{"formula": "PbO2", "sg": "I4/m", "xc": "GGA-PBEsol", "unit cell volume (Z = 8) [Å³]": 426.4}
{"formula": "NpRh2Ge2", "sg": "I4/mmm", "xc": "LDA", "unit cell volume [Å³]": 166.4, "number of formula units Z": 2}
{"formula": "CdHfSi2O7", "sg": "C2", "xc": "GGA-PBE", "unit cell volume [Å³]": 276.4, "number of formula units Z": 2}
{"formula": "Pt6Ag2B", "sg": "Fm-3m", "xc": "BEEF-vdW", "unit cell volume [Å³]": 562.2, "number of formula units Z": 4, "volume per atom [Å³]": 15.62}
{"formula": "HgPb4", "sg": "R-3m", "xc": "r2SCAN+rVV10", "unit cell volume (hexagonal axes, 15 atoms) [Å³]": 437.7, "volume per atom [Å³]": 29.18}
{"formula": "Pd2AgSn", "sg": "P4/mmm", "xc": "r²SCAN", "unit cell volume [Å³]": 68.02, "number of atoms in the cell": 4}
{"formula": "YScAs2", "sg": "P4/mmm", "xc": "GGA-PBEsol", "unit cell volume (4 atoms) [Å³]": 87.78}
{"formula": "Zn2SiO4-III", "xc": "r²SCAN", "unit cell volume (28 atoms) [Å³]": 346.6}
{"formula": "Cs2Ag2ThS4", "sg": "C2/m", "xc": "GGA-PBEsol", "unit cell volume [Å³]": 484.4, "number of formula units Z": 2}
{"formula": "Sc3RuC4", "sg": "Immm", "xc": "MACE-MPA-0 (machine-learned potential)", "unit cell volume [Å³]": 183.9, "number of atoms in the cell": 16, "volume per atom [Å³]": 11.49}
{"formula": "Sn3PtS7Se", "sg": "R3m", "xc": "PET-OMAD-S (machine-learned potential)", "unit cell volume (hexagonal axes) [Å³]": 822.1, "number of formula units Z": 3}
{"formula": "CsLuScCAs", "sg": "P4mm", "xc": "PET-OMat-S (machine-learned potential)", "unit cell volume [Å³]": 313.0, "number of atoms in the cell": 10, "volume per atom [Å³]": 31.30}
{"formula": "cubic Laves phase CeAl2", "xc": "HSE06+D3", "unit cell volume (Z = 8) [Å³]": 498.7}
{"formula": "GaNbO4", "sg": "C2/m", "xc": "r2SCAN+rVV10", "unit cell volume (Z = 4) [Å³]": 296.9}
{"formula": "Ag2SiTe3", "sg": "Imm2", "xc": "r2SCAN+rVV10", "unit cell volume [Å³]": 359.3, "number of formula units Z": 2}
{"formula": "LuAg3Br6", "sg": "R-3m", "xc": "r2SCAN+rVV10", "unit cell volume (hexagonal axes) [Å³]": 975.3, "number of formula units Z": 3, "volume per atom [Å³]": 32.51}
{"formula": "Ce3TaO6Cl3", "sg": "P63/m", "xc": "GGA-PBEsol", "unit cell volume (26 atoms) [Å³]": 387.9}
{"formula": "Y2MgGe2", "sg": "P4/mbm", "xc": "r²SCAN", "unit cell volume [Å³]": 223.8, "number of atoms in the cell": 10, "volume per atom [Å³]": 22.38}
{"formula": "InGaAs2", "sg": "Cm", "xc": "PET-MAD-S 1.6+D3(BJ) (machine-learned potential)", "unit cell volume [Å³]": 202.0, "number of formula units Z": 2}
{"formula": "Ag9ZnGa2", "sg": "P4/mmm", "xc": "r²SCAN", "unit cell volume (Z = 1) [Å³]": 201.2, "volume per atom [Å³]": 16.77}
{"formula": "Ra2MgCl6", "sg": "I4/m", "xc": "r2SCAN+rVV10", "unit cell volume [Å³]": 473.4, "number of atoms in the cell": 18}
{"formula": "Na3Mn4O8", "sg": "C2/m", "xc": "GGA-PBE", "unit cell volume (Z = 2) [Å³]": 334.2, "volume per atom [Å³]": 11.14}
{"formula": "Sr2Rh", "sg": "I4/m", "xc": "r²SCAN", "unit cell volume (Z = 4) [Å³]": 380.6, "volume per atom [Å³]": 31.72}
{"formula": "GdB12", "sg": "Fm-3m", "xc": "GGA-PBE", "unit cell volume [Å³]": 423.3, "number of atoms in the cell": 52}
{"formula": "Ti3Ag2Ge3", "sg": "C2/m", "xc": "r²SCAN", "unit cell volume [Å³]": 2638, "number of atoms in the cell": 160}
{"formula": "6H-perovskite Ba3ZnSb2O9", "xc": "HSE06", "unit cell volume (30 atoms) [Å³]": 431.7}
{"formula": "La2O2(CO3)", "sg": "Ama2", "xc": "GGA-PBE", "unit cell volume [Å³]": 468.5, "number of atoms in the cell": 32}
{"formula": "ThSb2", "sg": "P4/nmm", "xc": "r²SCAN", "unit cell volume (6 atoms) [Å³]": 178.8}
{"formula": "AlIn3P2Sb2", "sg": "Cm", "xc": "PET-MAD-S 1.6 (machine-learned potential)", "unit cell volume (16 atoms) [Å³]": 458.2}
{"formula": "KNiCl3", "sg": "C2/m", "xc": "SevenNet-0 (machine-learned potential)", "remark": "doubtful: it relaxed to a cell whose proportions differ from the given one's by over 8%", "unit cell volume (Z = 4) [Å³]": 579.9}
{"formula": "Ag15Ta14O42", "sg": "P-1", "xc": "r²SCAN", "unit cell volume [Å³]": 864.8, "number of atoms in the cell": 71}
{"formula": "Ta2OF4", "sg": "Im-3m", "xc": "r²SCAN", "unit cell volume [Å³]": 522.9, "number of atoms in the cell": 42, "volume per atom [Å³]": 12.45}